DFT results

[OFR2] HfIrCu [Cmcm]: unit-cell volume = 189.7 Å³, number of atoms in the cell = 12
[r2SCAN] HfMoAs₂O₂ [#12]: volume of the unit cell (24 atoms) = 392.5 Å³
[r2SCAN] Th₂PtGe₂ [#194]: unit cell volume (10 atoms) = 246.1 Å³, volume per atom = 24.61 Å³
[PBEsol] MgTiB₄ [#47]: cell volume V (Z = 1) = 53.01 Å³, volume per atom = 8.835 Å³
[LDA] Ni5ZnSe [P4/mmm]: unit cell volume (Z = 1) = 81.56 Å³
[rigid-ion Morse (force field)] SnSiO₄ [#82] (remark: doubtful): conventional cell volume = 270.4 Å³, number of atoms in the cell = 12, volume per atom = 22.53 Å³
[r²SCAN+rVV10] Li₂YScTe₄ [#10]: unit cell volume (Z = 1) = 216.9 Å³
[MACE-MPA-0 (machine-learned potential)] Ga₂NP [#160]: conventional cell volume (hexagonal axes) = 194.5 Å³, number of atoms in the cell = 12, volume per atom = 16.21 Å³
[HSE06] Cu₃POSe₃ [#8]: volume of the unit cell = 309.6 Å³, number of formula units Z = 2, volume per atom = 19.35 Å³
[optB88-vdW] Y3CoAl3Sn2 [P-62m]: conventional cell volume = 193.2 Å³, number of formula units Z = 1, volume per atom = 21.47 Å³
[PET-OMAD-S (machine-learned potential)] IrRhAg₆ [#187]: cell volume (Z = 1) = 126.9 Å³, volume per atom = 15.86 Å³
[r2SCAN] disodium cyanamide [#12]: conventional cell volume (10 atoms) = 127.7 Å³
[LDA] V3BiSb [R-3m]: unit cell volume (hexagonal axes, 30 atoms) = 523.7 Å³, volume per atom = 17.46 Å³
[r²SCAN+rVV10] Tl₂SnBr₂F₄ [#12]: unit cell volume (Z = 2) = 401.9 Å³
[PBEsol] Cu₂GeSe₂Te [#44]: unit cell volume (12 atoms) = 272.9 Å³
[CHGNet 0.3.0 (machine-learned potential)] CdHg₃Te₄ [#121]: cell volume = 589.8 Å³, number of formula units Z = 2
[r2SCAN] KClF₆ [#148]: unit-cell volume (hexagonal axes) = 337.4 Å³, number of atoms in the cell = 24
[PET-MAD-S 1.6 (machine-learned potential)] TaW3Nb2 [Cmm2]: unit-cell volume = 203.9 Å³, number of formula units Z = 2
[HSEsol] AgIn₂₃Sb₈S₄₈ [#6]: unit-cell volume (80 atoms) = 1882 Å³
[PET-OMat-S (machine-learned potential)] Ba₂FeO₃ [#71]: volume of the conventional unit cell = 218.5 Å³, number of atoms in the cell = 12
[r²SCAN+rVV10] NiGeSe3 [R-3]: unit-cell volume (hexagonal axes) = 632.4 Å³, number of formula units Z = 6
[r2SCAN] langbeinite (sulfate of potash magnesia): cell volume (76 atoms) = 972.0 Å³
[r2SCAN] CaNi₃Cu₂ [#191]: cell volume (Z = 1) = 82.38 Å³
[PBEsol] RuRh₄Al₅ [#123]: cell volume = 131.2 Å³, number of formula units Z = 1